Calculated properties

cubic InSc$_3$ was studied in PBEsol, where its electronic mean free path λ at room temperature weighted by contribution to the current equals 6.4 nm and its current spin polarization (majority spin positive) equals -49 %.

GdTe (Fm-3m) was studied in PBEsol, where its electronic mean free path λ at room temperature weighted by contribution to the current equals 6.1 nm and its current spin polarisation magnitude abs(P) equals 0.0 %.